{"compound": "PaOBr3", "space_group": "C2/m", "method": "r²SCAN+SOC", "intrinsic conductivity normalised by the relaxation time τ at 900 K [×10¹⁸ per Ω m s]": 0.00012}
{"compound": "Sr6P3N", "space_group": "R-3", "method": "r²SCAN+SOC", "remark": "The undoped crystal's own electrons and holes change the coefficient by 10 μV/K or more up to 10¹⁸ per cm³ at 900 K, and the second set's often at heavier doping and lower temperature too. Those values hang on the gap, and on giving electrons and holes the same relaxation time. r2SCAN usually makes a gap too narrow; The holes are so heavy that they may hop rather than move in bands, which the calculation assumes", "intrinsic conductivity normalised by the relaxation time τ at 900 K [×10¹⁸ per Ω m s]": 0.0091}
{"compound": "LaP7", "space_group": "P21/c", "method": "r²SCAN+SOC", "remark": "The undoped crystal's own electrons and holes change the coefficient by 10 μV/K or more up to 10¹⁹ per cm³ at 900 K, and the second set's often at heavier doping and lower temperature too. Those values hang on the gap, and on giving electrons and holes the same relaxation time. r2SCAN usually makes a gap too narrow. HSE06 gives these bands a gap of 1.43 eV", "conductivity-to-relaxation-time ratio (undoped, most conductive direction, 600 K) [×10¹⁸ per Ω m s]": 0.00097, "conductivity-to-relaxation-time ratio (undoped, most conductive direction, 900 K) [×10¹⁸ per Ω m s]": 0.044, "second-largest eigenvalue of the σ/τ tensor at zero doping and 600 K [×10¹⁸ per Ω m s]": 0.00032, "second-largest eigenvalue of the σ/τ tensor at zero doping and 900 K [×10¹⁸ per Ω m s]": 0.014, "undoped electrical conductivity over relaxation time along the third principal axis at 600 K [×10¹⁸ per Ω m s]": 0.00021, "undoped electrical conductivity over relaxation time along the third principal axis at 900 K [×10¹⁸ per Ω m s]": 0.012}
{"compound": "CaCdSn", "space_group": "P-62m", "method": "r²SCAN+SOC", "remark": "The undoped crystal's own electrons and holes change the coefficient by 10 μV/K or more up to 10²⁰ per cm³ at 300 K, up to 10²⁰ at 600 K and up to 10²⁰ at 900 K, and the second set's often at heavier doping and lower temperature too. Those values, of which some even have their sign reversed, hang on the overlap, and on giving electrons and holes the same relaxation time. r2SCAN can close a real gap. HSE06 gives these bands no gap", "intrinsic conductivity normalised by the relaxation time τ at 300 K [×10¹⁸ per Ω m s]": 33, "intrinsic conductivity normalised by the relaxation time τ at 600 K [×10¹⁸ per Ω m s]": 37, "intrinsic conductivity normalised by the relaxation time τ at 900 K [×10¹⁸ per Ω m s]": 42}
{"compound": "Ba2VN3", "space_group": "Cmce", "method": "r²SCAN+SOC", "intrinsic a-axis conductivity normalised by the relaxation time τ at 900 K [×10¹⁸ per Ω m s]": 0.00026, "intrinsic electrical conductivity in the b direction divided by the relaxation time at 900 K [×10¹⁸ per Ω m s]": 5.2e-05, "undoped electrical conductivity over relaxation time along the c axis at 900 K [×10¹⁸ per Ω m s]": 4.7e-05}
{"compound": "BaZnZr2N4", "space_group": "Cmcm", "method": "r²SCAN+SOC", "remark": "The undoped crystal's own electrons and holes change the coefficient by 10 μV/K or more up to 10¹⁹ per cm³ at 900 K, and the second set's often at heavier doping and lower temperature too. Those values hang on the gap, and on giving electrons and holes the same relaxation time. r2SCAN usually makes a gap too narrow. HSE06 gives these bands a gap of 1.49 eV", "intrinsic a-axis conductivity normalised by the relaxation time τ at 600 K [×10¹⁸ per Ω m s]": 0.0022, "intrinsic a-axis conductivity normalised by the relaxation time τ at 900 K [×10¹⁸ per Ω m s]": 0.076, "intrinsic electrical conductivity in the b direction divided by the relaxation time at 600 K [×10¹⁸ per Ω m s]": 0.00086, "intrinsic electrical conductivity in the b direction divided by the relaxation time at 900 K [×10¹⁸ per Ω m s]": 0.027, "undoped electrical conductivity over relaxation time along the c axis at 600 K [×10¹⁸ per Ω m s]": 0.00078, "undoped electrical conductivity over relaxation time along the c axis at 900 K [×10¹⁸ per Ω m s]": 0.023}
{"compound": "Ca3Ge2As4", "space_group": "P21/c", "method": "HSE", "conductivity-to-relaxation-time ratio (undoped, most conductive direction, 600 K) [×10¹⁸ per Ω m s]": 6.3e-05, "conductivity-to-relaxation-time ratio (undoped, most conductive direction, 900 K) [×10¹⁸ per Ω m s]": 0.0060, "second-largest eigenvalue of the σ/τ tensor at zero doping and 600 K [×10¹⁸ per Ω m s]": 3.1e-05, "second-largest eigenvalue of the σ/τ tensor at zero doping and 900 K [×10¹⁸ per Ω m s]": 0.0031, "undoped electrical conductivity over relaxation time along the third principal axis at 600 K [×10¹⁸ per Ω m s]": 2.8e-05, "undoped electrical conductivity over relaxation time along the third principal axis at 900 K [×10¹⁸ per Ω m s]": 0.0024}
{"compound": "SrZnPF", "space_group": "P4/nmm", "method": "HSE06+SOC", "intrinsic conductivity normalised by the relaxation time τ at 900 K [×10¹⁸ per Ω m s]": 0.00032}
{"compound": "SnGeTe2", "space_group": "R3m", "method": "r²SCAN+SOC", "remark": "The undoped crystal's own electrons and holes change the coefficient by 10 μV/K or more up to 10¹⁹ per cm³ at 300 K, up to 10²⁰ at 600 K and up to 10²⁰ at 900 K, and the second set's often at heavier doping and lower temperature too. Those values, of which some even have their sign reversed, hang on the overlap, and on giving electrons and holes the same relaxation time. r2SCAN can close a real gap. HSE06 gives these bands a gap of 0.05 eV", "intrinsic conductivity normalised by the relaxation time τ at 300 K [×10¹⁸ per Ω m s]": 4.6, "intrinsic conductivity normalised by the relaxation time τ at 600 K [×10¹⁸ per Ω m s]": 9.1, "intrinsic conductivity normalised by the relaxation time τ at 900 K [×10¹⁸ per Ω m s]": 15}
{"compound": "Ag2In2Te3S", "space_group": "C2", "method": "HSE06+SOC", "intrinsic conductivity normalised by the relaxation time τ at 600 K [×10¹⁸ per Ω m s]": 0.00031, "intrinsic conductivity normalised by the relaxation time τ at 900 K [×10¹⁸ per Ω m s]": 0.013}
{"compound": "CuCdGaS3", "space_group": "Cm", "method": "r²SCAN+SOC", "remark": "The undoped crystal's own electrons and holes change the coefficient by 10 μV/K or more up to 10¹⁸ per cm³ at 600 K and up to 10¹⁹ at 900 K, and the second set's often at heavier doping and lower temperature too. Those values, of which some even have their sign reversed, hang on the gap, and on giving electrons and holes the same relaxation time. r2SCAN usually makes a gap too narrow. HSE06 gives these bands a gap of 1.42 eV", "conductivity-to-relaxation-time ratio (undoped, most conductive direction, 600 K) [×10¹⁸ per Ω m s]": 0.038, "conductivity-to-relaxation-time ratio (undoped, most conductive direction, 900 K) [×10¹⁸ per Ω m s]": 0.37, "second-largest eigenvalue of the σ/τ tensor at zero doping and 600 K [×10¹⁸ per Ω m s]": 0.025, "second-largest eigenvalue of the σ/τ tensor at zero doping and 900 K [×10¹⁸ per Ω m s]": 0.24, "undoped electrical conductivity over relaxation time along the third principal axis at 600 K [×10¹⁸ per Ω m s]": 0.022, "undoped electrical conductivity over relaxation time along the third principal axis at 900 K [×10¹⁸ per Ω m s]": 0.22}
{"compound": "YCuZnAs2", "space_group": "P3m1", "method": "r²SCAN+SOC", "remark": "The undoped crystal's own electrons and holes change the coefficient by 10 μV/K or more up to 10¹⁸ per cm³ at 300 K, up to 10¹⁹ at 600 K and up to 10²⁰ at 900 K, and the second set's often at heavier doping and lower temperature too. Those values hang on the gap, and on giving electrons and holes the same relaxation time. r2SCAN usually makes a gap too narrow. HSE06 gives these bands a gap of 0.37 eV", "intrinsic a-axis conductivity normalised by the relaxation time τ at 300 K [×10¹⁸ per Ω m s]": 0.15, "intrinsic a-axis conductivity normalised by the relaxation time τ at 600 K [×10¹⁸ per Ω m s]": 1.5, "intrinsic a-axis conductivity normalised by the relaxation time τ at 900 K [×10¹⁸ per Ω m s]": 4.7, "undoped electrical conductivity over relaxation time along the c axis at 300 K [×10¹⁸ per Ω m s]": 0.088, "undoped electrical conductivity over relaxation time along the c axis at 600 K [×10¹⁸ per Ω m s]": 0.93, "undoped electrical conductivity over relaxation time along the c axis at 900 K [×10¹⁸ per Ω m s]": 2.9}
{"compound": "K2SrCdSb2", "space_group": "Pmc21", "method": "r²SCAN+SOC", "remark": "The undoped crystal's own electrons and holes change the coefficient by 10 μV/K or more up to 10¹⁸ per cm³ at 600 K and up to 10¹⁹ at 900 K, and the second set's often at heavier doping and lower temperature too. Those values hang on the gap, and on giving electrons and holes the same relaxation time. r2SCAN usually makes a gap too narrow. HSE06 gives these bands a gap of 0.73 eV", "intrinsic a-axis conductivity normalised by the relaxation time τ at 300 K [×10¹⁸ per Ω m s]": 1.8e-05, "intrinsic a-axis conductivity normalised by the relaxation time τ at 600 K [×10¹⁸ per Ω m s]": 0.015, "intrinsic a-axis conductivity normalised by the relaxation time τ at 900 K [×10¹⁸ per Ω m s]": 0.19, "intrinsic electrical conductivity in the b direction divided by the relaxation time at 300 K [×10¹⁸ per Ω m s]": 6.9e-06, "intrinsic electrical conductivity in the b direction divided by the relaxation time at 600 K [×10¹⁸ per Ω m s]": 0.0053, "intrinsic electrical conductivity in the b direction divided by the relaxation time at 900 K [×10¹⁸ per Ω m s]": 0.060}
{"compound": "Ca2Bi2O2Se3", "space_group": "C2/m", "method": "r²SCAN+SOC", "remark": "The undoped crystal's own electrons and holes change the coefficient by 10 μV/K or more up to 10¹⁸ per cm³ at 900 K, and the second set's often at heavier doping and lower temperature too. Those values hang on the gap, and on giving electrons and holes the same relaxation time. r2SCAN usually makes a gap too narrow. HSE06 gives these bands a gap of 0.97 eV", "intrinsic conductivity normalised by the relaxation time τ at 600 K [×10¹⁸ per Ω m s]": 0.0034, "intrinsic conductivity normalised by the relaxation time τ at 900 K [×10¹⁸ per Ω m s]": 0.088}
{"compound": "Ag2HgGeTe2S2", "space_group": "C2", "method": "r²SCAN+SOC", "remark": "The undoped crystal's own electrons and holes change the coefficient by 10 μV/K or more up to 10¹⁹ per cm³ at 600 K and up to 10²⁰ at 900 K, and the second set's often at heavier doping and lower temperature too. Those values, of which some even have their sign reversed, hang on the gap, and on giving electrons and holes the same relaxation time. r2SCAN usually makes a gap too narrow. HSE06 gives these bands a gap of 0.75 eV", "conductivity-to-relaxation-time ratio (undoped, most conductive direction, 300 K) [×10¹⁸ per Ω m s]": 0.0024, "conductivity-to-relaxation-time ratio (undoped, most conductive direction, 600 K) [×10¹⁸ per Ω m s]": 0.17, "conductivity-to-relaxation-time ratio (undoped, most conductive direction, 900 K) [×10¹⁸ per Ω m s]": 0.91, "second-largest eigenvalue of the σ/τ tensor at zero doping and 300 K [×10¹⁸ per Ω m s]": 0.0021, "second-largest eigenvalue of the σ/τ tensor at zero doping and 600 K [×10¹⁸ per Ω m s]": 0.15, "second-largest eigenvalue of the σ/τ tensor at zero doping and 900 K [×10¹⁸ per Ω m s]": 0.80}
{"compound": "In6Se7", "space_group": "P21/m", "method": "r²SCAN+SOC", "remark": "The undoped crystal's own electrons and holes change the coefficient by 10 μV/K or more up to 10¹⁹ per cm³ at 300 K, up to 10¹⁹ at 600 K and up to 10²⁰ at 900 K, and the second set's often at heavier doping and lower temperature too. Those values, of which some even have their sign reversed, hang on the gap, and on giving electrons and holes the same relaxation time. r2SCAN usually makes a gap too narrow. HSE06 gives these bands a gap of 0.30 eV", "undoped electrical conductivity over relaxation time along the third principal axis at 300 K [×10¹⁸ per Ω m s]": 0.17, "undoped electrical conductivity over relaxation time along the third principal axis at 600 K [×10¹⁸ per Ω m s]": 0.81, "undoped electrical conductivity over relaxation time along the third principal axis at 900 K [×10¹⁸ per Ω m s]": 1.8}
{"compound": "Na2PtC2", "space_group": "P-3m1", "method": "r²SCAN+SOC", "remark": "The undoped crystal's own electrons and holes change the coefficient by 10 μV/K or more up to 10¹⁹ per cm³ at 300 K, up to 10²⁰ at 600 K and up to 10²⁰ at 900 K, and the second set's often at heavier doping and lower temperature too. Those values, of which some even have their sign reversed, hang on the gap, and on giving electrons and holes the same relaxation time. r2SCAN usually makes a gap too narrow. HSE06 gives these bands a gap of 0.62 eV", "intrinsic conductivity normalised by the relaxation time τ at 300 K [×10¹⁸ per Ω m s]": 0.25, "intrinsic conductivity normalised by the relaxation time τ at 600 K [×10¹⁸ per Ω m s]": 3.1, "intrinsic conductivity normalised by the relaxation time τ at 900 K [×10¹⁸ per Ω m s]": 8.8}
{"compound": "ZnAu2O4", "space_group": "I41/a", "method": "r²SCAN+SOC", "intrinsic a-axis conductivity normalised by the relaxation time τ at 900 K [×10¹⁸ per Ω m s]": 0.0017, "undoped electrical conductivity over relaxation time along the c axis at 900 K [×10¹⁸ per Ω m s]": 0.00043}
{"compound": "Th2AlH4", "space_group": "I4/mcm", "method": "r²SCAN+SOC", "remark": "The undoped crystal's own electrons and holes change the coefficient by 10 μV/K or more up to 10²¹ per cm³ at 300 K, up to 10²¹ at 600 K and up to 10²¹ at 900 K, and the second set's often at heavier doping and lower temperature too. Those values hang on the overlap, and on giving electrons and holes the same relaxation time. r2SCAN can close a real gap. HSE06 gives these bands no gap", "intrinsic conductivity normalised by the relaxation time τ at 300 K [×10¹⁸ per Ω m s]": 210, "intrinsic conductivity normalised by the relaxation time τ at 600 K [×10¹⁸ per Ω m s]": 210, "intrinsic conductivity normalised by the relaxation time τ at 900 K [×10¹⁸ per Ω m s]": 210}
{"compound": "NaCd4P3", "space_group": "R-3m", "method": "HSE06+SOC", "intrinsic a-axis conductivity normalised by the relaxation time τ at 600 K [×10¹⁸ per Ω m s]": 0.0076, "intrinsic a-axis conductivity normalised by the relaxation time τ at 900 K [×10¹⁸ per Ω m s]": 0.12, "undoped electrical conductivity over relaxation time along the c axis at 600 K [×10¹⁸ per Ω m s]": 0.0023, "undoped electrical conductivity over relaxation time along the c axis at 900 K [×10¹⁸ per Ω m s]": 0.031}
{"compound": "Bi2MgTe4", "space_group": "R-3m", "method": "r²SCAN+SOC", "remark": "The undoped crystal's own electrons and holes change the coefficient by 10 μV/K or more up to 10¹⁹ per cm³ at 600 K and up to 10²⁰ at 900 K, and the second set's often at heavier doping and lower temperature too. Those values, of which some even have their sign reversed, hang on the gap, and on giving electrons and holes the same relaxation time. r2SCAN usually makes a gap too narrow. HSE06 gives these bands a gap of 0.32 eV", "intrinsic a-axis conductivity normalised by the relaxation time τ at 300 K [×10¹⁸ per Ω m s]": 0.013, "intrinsic a-axis conductivity normalised by the relaxation time τ at 600 K [×10¹⁸ per Ω m s]": 0.34, "intrinsic a-axis conductivity normalised by the relaxation time τ at 900 K [×10¹⁸ per Ω m s]": 1.3, "undoped electrical conductivity over relaxation time along the c axis at 300 K [×10¹⁸ per Ω m s]": 0.0029, "undoped electrical conductivity over relaxation time along the c axis at 600 K [×10¹⁸ per Ω m s]": 0.053, "undoped electrical conductivity over relaxation time along the c axis at 900 K [×10¹⁸ per Ω m s]": 0.18}
{"compound": "Cu2TiS3", "space_group": "C2/m", "method": "r²SCAN+SOC", "remark": "The undoped crystal's own electrons and holes change the coefficient by 10 μV/K or more up to 10¹⁹ per cm³ at 600 K and up to 10²⁰ at 900 K, and the second set's often at heavier doping and lower temperature too. Those values hang on the gap, and on giving electrons and holes the same relaxation time. r2SCAN usually makes a gap too narrow", "undoped electrical conductivity over relaxation time along the third principal axis at 300 K [×10¹⁸ per Ω m s]": 0.0011, "undoped electrical conductivity over relaxation time along the third principal axis at 600 K [×10¹⁸ per Ω m s]": 0.11, "undoped electrical conductivity over relaxation time along the third principal axis at 900 K [×10¹⁸ per Ω m s]": 0.58}
{"compound": "Au3ScO6", "space_group": "P-1", "method": "r²SCAN+SOC", "remark": "The undoped crystal's own electrons and holes change the coefficient by 10 μV/K or more up to 10¹⁸ per cm³ at 900 K, and the second set's often at heavier doping and lower temperature too. Those values hang on the gap, and on giving electrons and holes the same relaxation time. r2SCAN usually makes a gap too narrow. HSE06 gives these bands a gap of 2.52 eV", "conductivity-to-relaxation-time ratio (undoped, most conductive direction, 600 K) [×10¹⁸ per Ω m s]": 0.00013, "conductivity-to-relaxation-time ratio (undoped, most conductive direction, 900 K) [×10¹⁸ per Ω m s]": 0.014, "second-largest eigenvalue of the σ/τ tensor at zero doping and 600 K [×10¹⁸ per Ω m s]": 5.5e-05, "second-largest eigenvalue of the σ/τ tensor at zero doping and 900 K [×10¹⁸ per Ω m s]": 0.0052, "undoped electrical conductivity over relaxation time along the third principal axis at 600 K [×10¹⁸ per Ω m s]": 2.4e-05, "undoped electrical conductivity over relaxation time along the third principal axis at 900 K [×10¹⁸ per Ω m s]": 0.0020}
{"compound": "Mg3Si9B36C", "space_group": "R3m", "method": "r²SCAN+SOC", "remark": "The undoped crystal's own electrons and holes change the coefficient by 10 μV/K or more up to 10¹⁸ per cm³ at 900 K, and the second set's often at heavier doping and lower temperature too. Those values hang on the gap, and on giving electrons and holes the same relaxation time. r2SCAN usually makes a gap too narrow. HSE06 gives these bands a gap of 1.64 eV", "intrinsic conductivity normalised by the relaxation time τ at 600 K [×10¹⁸ per Ω m s]": 8.4e-05, "intrinsic conductivity normalised by the relaxation time τ at 900 K [×10¹⁸ per Ω m s]": 0.0072}
{"compound": "Rh8Zn5B4", "space_group": "Cmmm", "method": "r²SCAN+SOC", "remark": "The undoped crystal's own electrons and holes change the coefficient by 10 μV/K or more up to 10²¹ per cm³ at 300 K, up to 10²¹ at 600 K and up to 10²¹ at 900 K, and the second set's often at heavier doping and lower temperature too. Those values hang on the overlap, and on giving electrons and holes the same relaxation time. r2SCAN can close a real gap", "intrinsic a-axis conductivity normalised by the relaxation time τ at 300 K [×10¹⁸ per Ω m s]": 270, "intrinsic a-axis conductivity normalised by the relaxation time τ at 600 K [×10¹⁸ per Ω m s]": 270, "intrinsic a-axis conductivity normalised by the relaxation time τ at 900 K [×10¹⁸ per Ω m s]": 270, "intrinsic electrical conductivity in the b direction divided by the relaxation time at 300 K [×10¹⁸ per Ω m s]": 160, "intrinsic electrical conductivity in the b direction divided by the relaxation time at 600 K [×10¹⁸ per Ω m s]": 150, "intrinsic electrical conductivity in the b direction divided by the relaxation time at 900 K [×10¹⁸ per Ω m s]": 150}
{"compound": "Zn2TeSe", "space_group": "I-42d", "method": "r²SCAN+SOC", "intrinsic conductivity normalised by the relaxation time τ at 900 K [×10¹⁸ per Ω m s]": 0.00017}
{"compound": "HgCdSeS", "space_group": "R3m", "method": "HSE06+SOC", "intrinsic a-axis conductivity normalised by the relaxation time τ at 300 K [×10¹⁸ per Ω m s]": 1.2e-05, "intrinsic a-axis conductivity normalised by the relaxation time τ at 600 K [×10¹⁸ per Ω m s]": 0.011, "intrinsic a-axis conductivity normalised by the relaxation time τ at 900 K [×10¹⁸ per Ω m s]": 0.14, "undoped electrical conductivity over relaxation time along the c axis at 300 K [×10¹⁸ per Ω m s]": 7.6e-06, "undoped electrical conductivity over relaxation time along the c axis at 600 K [×10¹⁸ per Ω m s]": 0.0075, "undoped electrical conductivity over relaxation time along the c axis at 900 K [×10¹⁸ per Ω m s]": 0.097}
{"compound": "K2SiAs2", "space_group": "Ibam", "method": "r²SCAN+SOC", "intrinsic conductivity normalised by the relaxation time τ at 900 K [×10¹⁸ per Ω m s]": 0.0026}
{"compound": "BaSrAuN", "space_group": "Cmcm", "method": "r²SCAN+SOC", "remark": "The undoped crystal's own electrons and holes change the coefficient by 10 μV/K or more up to 10¹⁹ per cm³ at 300 K, up to 10²⁰ at 600 K and up to 10²¹ at 900 K, and the second set's often at heavier doping and lower temperature too. Those values, of which some even have their sign reversed, hang on the gap, and on giving electrons and holes the same relaxation time. r2SCAN usually makes a gap too narrow", "intrinsic conductivity normalised by the relaxation time τ at 300 K [×10¹⁸ per Ω m s]": 0.10, "intrinsic conductivity normalised by the relaxation time τ at 600 K [×10¹⁸ per Ω m s]": 1.3, "intrinsic conductivity normalised by the relaxation time τ at 900 K [×10¹⁸ per Ω m s]": 3.9}
{"compound": "PrBi", "space_group": "Fm-3m", "method": "r²SCAN+SOC", "remark": "The undoped crystal's own electrons and holes change the coefficient by 10 μV/K or more up to 10²⁰ per cm³ at 300 K, up to 10²¹ at 600 K and up to 10²¹ at 900 K, and the second set's often at heavier doping and lower temperature too. Those values, of which some even have their sign reversed, hang on the overlap, and on giving electrons and holes the same relaxation time. r2SCAN can close a real gap. In the DFT code and without spin-orbit coupling, HSE06 gives these bands no gap", "intrinsic conductivity normalised by the relaxation time τ at 300 K [×10¹⁸ per Ω m s]": 100, "intrinsic conductivity normalised by the relaxation time τ at 600 K [×10¹⁸ per Ω m s]": 100, "intrinsic conductivity normalised by the relaxation time τ at 900 K [×10¹⁸ per Ω m s]": 100}
{"compound": "Ca5Ga2Sb6", "space_group": "Pbam", "method": "HSE06+SOC", "intrinsic conductivity normalised by the relaxation time τ at 300 K [×10¹⁸ per Ω m s]": 0.0096, "intrinsic conductivity normalised by the relaxation time τ at 600 K [×10¹⁸ per Ω m s]": 0.48, "intrinsic conductivity normalised by the relaxation time τ at 900 K [×10¹⁸ per Ω m s]": 2.0}
{"compound": "La2BiCuS5", "space_group": "Pnma", "method": "HSE06+SOC", "intrinsic conductivity normalised by the relaxation time τ at 900 K [×10¹⁸ per Ω m s]": 0.00040}